Calculated properties

## tetragonal Ga<sub>2</sub>CuTe<sub>4</sub> [#111]
rMGGAC results
optical reflectance for 589 nm light: 17.67 %
RI at 589 nm: 2.413
optical constant k at λ = 589 nm: 0.275
RI at 193 nm: 1.879
optical constant k at λ = 193 nm: 2.154

## Mo2RuCo3 [R-3m]
GGA-PBEsol results
optical reflectance for 589 nm light: 68.22 %
RI at 589 nm: 3.289
optical constant k at λ = 589 nm: 4.796
RI at 193 nm: 0.810
optical constant k at λ = 193 nm: 2.631

## monoclinic BiCeO<sub>2</sub>Te [#11]
GGA-PBEsol results
optical reflectance for 589 nm light: 34.12 %
RI at 589 nm: 3.720
optical constant k at λ = 589 nm: 0.555
RI at 193 nm: 1.639
optical constant k at λ = 193 nm: 1.692

## rhombohedral AlAu<sub>6</sub> [#148], P = 15 GPa
GGA-PBEsol results
optical reflectance for 589 nm light: 78.97 %
optical constant k at λ = 589 nm: 3.578
RI at 193 nm: 1.546
optical constant k at λ = 193 nm: 1.531

## rhombohedral RhOsBa<sub>2</sub>O<sub>6</sub> [#148]
GGA-PBEsol results
optical reflectance for 589 nm light: 43.26 %
RI at 589 nm: 0.933
optical constant k at λ = 589 nm: 1.685
RI at 193 nm: 1.660
optical constant k at λ = 193 nm: 0.972

## cubic RhTa [#221], cell parameters taken from ScRh
r²SCAN results
remark: doubtful: two programs disagree under PBEsol
optical reflectance for 589 nm light: 29.27 %
RI at 589 nm: 1.858
optical constant k at λ = 193 nm: 2.967

## tetragonal Pd<sub>4</sub>MoW [#123], under +3% shear between [001] and [110]
r2SCAN+rVV10 results
optical reflectance for 589 nm light: 62.56 %
RI at 589 nm: 2.395
optical constant k at λ = 589 nm: 3.749
RI at 193 nm: 1.082
optical constant k at λ = 193 nm: 2.418

## orthorhombic AlAgTe<sub>2</sub> [#38]
r2SCAN+D4 results
optical reflectance for 589 nm light: 27.97 %
RI at 589 nm: 3.189
optical constant k at λ = 589 nm: 0.401
RI at 193 nm: 1.478
optical constant k at λ = 193 nm: 2.062

## monoclinic TiSc<sub>2</sub>C<sub>2</sub> [#12]
r²SCAN results
optical reflectance for 589 nm light: 40.61 %
RI at 589 nm: 2.981
optical constant k at λ = 589 nm: 2.056
RI at 193 nm: 1.613
optical constant k at λ = 193 nm: 1.893

## monoclinic As<sub>2</sub>S<sub>3</sub> [#11]
rev-vdW-DF2 results
optical reflectance for 589 nm light: 50.70 %
RI at 193 nm: 1.195
optical constant k at λ = 193 nm: 1.854
observed: As2S3 (amorphous): refractive index = 2.48 (at 1060 nm)

## KNbO3 [Pm-3m], +3% uniaxial strain along [001], other dimensions held
HSE06+BSE results
optical reflectance for 589 nm light: 21.14 %
RI at 589 nm: 2.702
observed: unstrained KNbO3 (Amm2): refractive index = 2.3

## tetragonal AuCs<sub>5</sub>O<sub>2</sub>Se [#123]
HSE results
optical reflectance for 589 nm light: 9.966 %
RI at 589 nm: 1.923
optical constant k at λ = 589 nm: 0.000
RI at 193 nm: 1.540
optical constant k at λ = 193 nm: 0.540